Computed values

When Co [Im-3m] is calculated with DFT-PBE, the unit cell volume (2 atoms) is 22.12 Å³ and the volume per atom is 11.06 Å³.

When NaLuPo2 [R-3m, #166] is calculated with r²SCAN+rVV10, the unit cell volume (hexagonal axes) is 388.0 Å³ and the number of formula units Z is 3.

We ran DFT-r2SCAN on HfAgZn6 [P4/mmm] and found that its cell volume V (8 atoms) is 123.2 Å³ and its volume per atom is 15.39 Å³.

When Mn3Fe4Co [R-3m, #166] is calculated with DFT-r2SCAN, the volume of the unit cell (hexagonal axes) is 310.3 Å³ and the number of formula units Z is 3.

When InBr2F [Immm] is calculated with r²SCAN+rVV10, the unit cell volume (Z = 2) is 202.9 Å³.

We ran optB88-vdW on Sb2S3 [R-3m, #166] and found that its unit cell volume (hexagonal axes) is 377.5 Å³ and its number of atoms in the cell is 15.

We ran r²SCAN+rVV10 on Sr2Zn3Ge [Fmmm] and found that its cell volume V is 1162 Å³, its number of formula units Z is 8 and its volume per atom is 24.21 Å³.

When SrCuSb [P63/mmc, #194] is calculated with DFT-PBEsol, the unit cell volume (6 atoms) is 151.0 Å³.